orthorhombic hafnium disulfate (Hf(SO4)2) (No. 62), holes | HSE06+SOC (remark: The holes are so heavy that they may hop rather than move in bands, which the calculation assumes) | highest power factor over relaxation time (300 K) 8.7 ×10¹⁰ W/(m K² s) | highest power factor over relaxation time (600 K) 10 ×10¹⁰ W/(m K² s) | highest power factor over relaxation time (900 K) 10 ×10¹⁰ W/(m K² s)
Li2W2O7 (P-1), holes | HSE06+SOC (remark: The holes are so heavy that they may hop rather than move in bands, which the calculation assumes) | highest power factor over relaxation time (300 K) 8.2 ×10¹⁰ W/(m K² s) | highest power factor over relaxation time (600 K) 9.2 ×10¹⁰ W/(m K² s) | highest power factor over relaxation time (900 K) 9.5 ×10¹⁰ W/(m K² s)
tetragonal Al2GeO (No. 122), electrons | HSE06+SOC | highest power factor over relaxation time (300 K) 2.5 ×10¹⁰ W/(m K² s) | highest power factor over relaxation time (600 K) 7.6 ×10¹⁰ W/(m K² s) | highest power factor over relaxation time (900 K) 15 ×10¹⁰ W/(m K² s)
BaIn2P2 (P21/m), holes | r2SCAN+SOC (remark: The undoped crystal's own electrons and holes change the coefficient by 10 μV/K or more up to 10¹⁹ per cm³ at 900 K, and the second set's often at heavier doping and lower temperature too. Those values hang on the gap, and on giving electrons and holes the same relaxation time. r2SCAN usually makes a gap too narrow. HSE06 gives these bands a gap of 0.96 eV) | highest power factor over relaxation time (300 K) 5.1 ×10¹⁰ W/(m K² s) | highest power factor over relaxation time (600 K) 14 ×10¹⁰ W/(m K² s) | highest power factor over relaxation time (900 K) 22 ×10¹⁰ W/(m K² s)
monoclinic ordered CuAlSe0.5S1.5 (No. 5), electrons | HSE06+SOC | highest power factor over relaxation time (300 K) 5.5 ×10¹⁰ W/(m K² s) | highest power factor over relaxation time (600 K) 20 ×10¹⁰ W/(m K² s) | highest power factor over relaxation time (900 K) 39 ×10¹⁰ W/(m K² s)
Na2UTe2O10 (C2/m), electrons | r2SCAN+SOC (remark: The electrons are so heavy that they may hop rather than move in bands, which the calculation assumes) | highest power factor over relaxation time (300 K) 2.6 ×10¹⁰ W/(m K² s) | highest power factor over relaxation time (600 K) 1.6 ×10¹⁰ W/(m K² s) | highest power factor over relaxation time (900 K) 1.2 ×10¹⁰ W/(m K² s)
orthorhombic HgCd2O3 (No. 44), electrons | HSE06+SOC | highest power factor over relaxation time (600 K) 2.8 ×10¹⁰ W/(m K² s) | highest power factor over relaxation time (900 K) 5.8 ×10¹⁰ W/(m K² s)
DyBi2O4Cl (P4/mmm), holes | HSE | highest power factor over relaxation time (with a coefficient of at least 100 microvolt per K, 300 K) 10 ×10¹⁰ W/(m K² s)
tetragonal In2SeS2 (No. 109), electrons | HSE06+SOC | highest power factor over relaxation time (300 K) 2.1 ×10¹⁰ W/(m K² s) | highest power factor over relaxation time (600 K) 5.7 ×10¹⁰ W/(m K² s) | highest power factor over relaxation time (900 K) 10 ×10¹⁰ W/(m K² s)
monoclinic ordered Bi2Se2.5S0.5 (No. 12), holes | r2SCAN+SOC (remark: The undoped crystal's own electrons and holes change the coefficient by 10 μV/K or more up to 10²⁰ per cm³ at 300 K, up to 10²¹ at 600 K and up to 10²¹ at 900 K, and the second set's often at heavier doping and lower temperature too. Those values, of which some even have their sign reversed, hang on the overlap, and on giving electrons and holes the same relaxation time. r2SCAN can close a real gap. HSE06 gives these bands a gap of 0.07 eV) | highest power factor over relaxation time (300 K) 10 ×10¹⁰ W/(m K² s) | highest power factor over relaxation time (600 K) 22 ×10¹⁰ W/(m K² s) | highest power factor over relaxation time (900 K) 18 ×10¹⁰ W/(m K² s)
Ag4SnP10 (R3m), holes | HSE06+SOC | highest power factor over relaxation time (300 K) 2.5 ×10¹⁰ W/(m K² s) | highest power factor over relaxation time (600 K) 6.8 ×10¹⁰ W/(m K² s) | highest power factor over relaxation time (900 K) 15 ×10¹⁰ W/(m K² s)
orthorhombic Na2AuBi (No. 63), electrons | r2SCAN+SOC (remark: The undoped crystal's own electrons and holes change the coefficient by 10 μV/K or more up to 10¹⁸ per cm³ at 300 K, up to 10¹⁹ at 600 K and up to 10²⁰ at 900 K, and the second set's often at heavier doping and lower temperature too. Those values hang on the gap, and on giving electrons and holes the same relaxation time. r2SCAN usually makes a gap too narrow. HSE06 gives these bands a gap of 0.39 eV) | highest power factor over relaxation time (with a coefficient of at least 100 microvolt per K, 600 K) 27 ×10¹⁰ W/(m K² s)